MACE-MPA-0 (machine-learned potential) predicts that orthorhombic Hf2N4VZr [#65] has a unit cell volume (Z = 2) of 178.8 Å³. SevenNet-l3i5 (machine-learned potential) gives orthorhombic Ba2O6SnTi [#38] a unit cell volume of 282.9 Å³ and a number of formula units Z of 2. PBEsol gives monoclinic AlAs5Ga2In2 [#8] a unit cell volume of 498.0 Å³ and a number of formula units Z of 2. vdW-DF3-opt2 predicts that rhombohedral AlBa2Ga [#160] has a unit cell volume (hexagonal axes) of 460.8 Å³, a number of formula units Z of 3 and a volume per atom of 38.40 Å³.